DFT results

r2SCAN+U run on Mn2HF3 in C2/m finished: maximum magnetic moment on an individual atom = 4.19 Bohr magnetons, spontaneous magnetization = 0.00 T, min(E_non-FM) − EFM = -26 meV per magnetic atom
DFT-r2SCAN run on cubic NpPd7 in Fm-3m finished: maximum magnetic moment on an individual atom = 2.94 Bohr magnetons, spontaneous magnetization = 0.00 T, Fermi-level spin polarization magnitude = 0.00 %, min(E_non-FM) − EFM = -77 meV per magnetic atom
r2SCAN+U run on rhombohedral CuMn3CrO8 in R3m finished: maximum magnetic moment on an individual atom = 2.80 Bohr magnetons, spontaneous magnetization = 1.00 T, min(E_non-FM) − EFM = 11 meV per magnetic atom
DFT-r2SCAN run on monoclinic FePd2Te2 in P21/m finished: maximum magnetic moment on an individual atom = 3.06 Bohr magnetons, spontaneous magnetization = 0.35 T, Fermi-level spin polarization magnitude = 0.00 %, min(E_non-FM) − EFM = 8 meV per magnetic atom
r2SCAN+rVV10 run on trigonal Al2TiS4 in P31m finished: maximum magnetic moment on an individual atom = 0.73 Bohr magnetons, spontaneous magnetization = 0.00 T, min(E_non-FM) − EFM = -9 meV per magnetic atom
DFT-r2SCAN run on triclinic Cs4NaPbNS3 in P-1 (remark: the magnetic order is undecided) finished: maximum magnetic moment on an individual atom = 0.13 Bohr magnetons, spontaneous magnetization = 0.02 T
DFT-r2SCAN run on tetragonal LuFe2Si2 in I4/mmm finished: maximum magnetic moment on an individual atom = 2.55 Bohr magnetons, spontaneous magnetization = 0.77 T, Fermi-level spin polarization magnitude = 4 %, min(E_non-FM) − EFM = 44 meV per magnetic atom
r2SCAN+U run on orthorhombic Mg4NiMn3O8 in C222 finished: maximum magnetic moment on an individual atom = 4.24 Bohr magnetons, min(E_non-FM) − EFM = -30 meV per magnetic atom
r2SCAN+rVV10 run on tetragonal MnCoAsF in P4/nmm finished: maximum magnetic moment on an individual atom = 4.20 Bohr magnetons, spontaneous magnetization = 0.00 T, Fermi-level spin polarization magnitude = 0.00 %, min(E_non-FM) − EFM = -11 meV per magnetic atom
r2SCAN+rVV10 run on triclinic IrWO5 in P-1 (remark: the magnetic order is undecided) finished: maximum magnetic moment on an individual atom = 0.32 Bohr magnetons, spontaneous magnetization = 0.00 T, Fermi-level spin polarization magnitude = 0.00 %, min(E_non-FM) − EFM = -1 meV per magnetic atom
DFT-r2SCAN run on orthorhombic YFeC2 in Amm2 finished: maximum magnetic moment on an individual atom = 1.80 Bohr magnetons, spontaneous magnetization = 0.00 T, Fermi-level spin polarization magnitude = 0.00 %, min(E_non-FM) − EFM = -29 meV per magnetic atom
DFT-r2SCAN run on tetragonal ScZr2V3N3 in P4/mmm finished: maximum magnetic moment on an individual atom = 1.28 Bohr magnetons, spontaneous magnetization = 0.03 T, Fermi-level spin polarization magnitude = 24 %, min(E_non-FM) − EFM = -110 meV per magnetic atom